DFT results

We ran TPSSh on LiIrO2 (P-3m1) and found that its theoretical smallest valence-to-conduction band gap at the same k-point is 2.813 eV.

We ran hybrid DFT (HSE06) on SrCaNH (R3m) and found that its theoretical smallest valence-to-conduction band gap at the same k-point is 2.883 eV.